DFT results

PbSnCaCl$_6$ (P312, trigonal); PBEsol; unit-cell volume (Z = 1): 262.0 Å³
cubic CdS (F$\bar{4}$3m, cubic); SCAN; cell volume: 201.2 Å³; number of formula units Z: 4
W$_4$Ta$_2$Hf (P1, triclinic); r²SCAN; unit cell volume: 1350 Å³; number of formula units Z: 11
Pt$_3$Ni$_3$Zr$_4$Hf$_2$Ge$_6$ (P$\bar{4}$m2, tetragonal); PET-OMat-S (machine-learned potential); conventional cell volume (18 atoms): 330.9 Å³; volume per atom: 18.38 Å³
ZnBaGe$_3$ (I4mm, tetragonal); r²SCAN; unit cell volume (Z = 2): 225.5 Å³; volume per atom: 22.55 Å³
Al$_2$In$_2$Sb$_3$As (R3m, rhombohedral); PBEsol+SOC; conventional cell volume (hexagonal axes): 724.0 Å³; number of formula units Z: 3; volume per atom: 30.17 Å³
rutile CrO$_2$ (P4$_2$/mnm, tetragonal); r²SCAN; cell volume V: 56.46 Å³; number of atoms in the cell: 6
KBSi2O6 (P212121); PET-OMAD-S+D3(BJ) (machine-learned potential); unit-cell volume (40 atoms): 477.7 Å³; volume per atom: 11.94 Å³
Sr3PbSe4 (Pmmm); r²SCAN; volume of the conventional unit cell: 244.6 Å³; number of atoms in the cell: 8
NbWS$_2$Se$_2$ (P$\bar{6}$m2, hexagonal); GFN1-xTB (tight binding); unit cell volume: 104.2 Å³; number of atoms in the cell: 6
wolframite-type WNiO$_4$; WC; volume of the conventional unit cell (Z = 2): 125.7 Å³
BaCaPb (Pnma); r²SCAN; volume of the unit cell: 467.3 Å³; number of atoms in the cell: 12
Al$_6$Cu$_5$ (Immm, orthorhombic); HSE12s; cell volume (22 atoms): 308.6 Å³
Cr$_2$VB$_2$ (P4$_2$/mnm, tetragonal); r²SCAN; cell volume V: 182.0 Å³; number of formula units Z: 4
ZrCdO$_3$ (R$\bar{3}$, rhombohedral); LDA; unit cell volume (hexagonal axes, 30 atoms): 381.9 Å³
InCaGe (P$\bar{6}$2m, hexagonal); PBEsol; cell volume V: 215.2 Å³; number of atoms in the cell: 9
Cs2PtF6 (Fm-3m); PBEsol; cell volume V: 729.3 Å³; number of formula units Z: 4
ZrHf$_2$CN$_2$ (Pm, monoclinic); PET-MAD-S 1.6 (machine-learned potential); unit-cell volume (12 atoms): 145.5 Å³
AuCs$_3$Br$_2$ (I4/mmm, tetragonal); PBEsol; unit-cell volume: 551.0 Å³; number of atoms in the cell: 12
Zn$_3$Ti$_3$N (Fd$\bar{3}$m, cubic); r²SCAN; unit-cell volume (Z = 16): 1482 Å³; volume per atom: 13.23 Å³
Mn2AsBr (R3m); rev-vdW-DF2; cell volume (hexagonal axes): 255.2 Å³; number of atoms in the cell: 12
CuGeO$_2$ (P4/nmm, tetragonal); LDA; conventional cell volume: 100.2 Å³; number of formula units Z: 2
CdZn4Se5 (I-4m2); r²SCAN; unit-cell volume: 477.2 Å³; number of atoms in the cell: 20
Ge$_2$HfZrO$_6$ (P4/mmm, tetragonal); PBEsol; unit cell volume: 135.0 Å³; number of formula units Z: 1
As$_2$SeS$_2$ (C2, monoclinic); rev-vdW-DF2; cell volume: 482.6 Å³; number of atoms in the cell: 20
Pt3GeBi5 (P31m); r²SCAN+rVV10; unit-cell volume: 222.3 Å³; number of formula units Z: 1
kesterite-type SnMgCu$_2$S$_4$; r²SCAN+rVV10; cell volume: 325.6 Å³; number of formula units Z: 2
CaCuO2 (P4/mmm); r²SCAN; volume of the conventional unit cell (Z = 1): 46.84 Å³; volume per atom: 11.71 Å³
L12 PbPt$_3$; PBEsol; unit cell volume (4 atoms): 67.34 Å³
Ge$_3$Bi$_2$SeTe$_5$ (R3m, rhombohedral); rVV10; cell volume (hexagonal axes, 33 atoms): 1038 Å³
BeGd$_2$SrO$_5$ (Pnma, orthorhombic); r²SCAN; unit cell volume (36 atoms): 441.7 Å³
Mg$_{12}$Sc (I4/mmm, tetragonal); r²SCAN; volume of the conventional unit cell (26 atoms): 601.6 Å³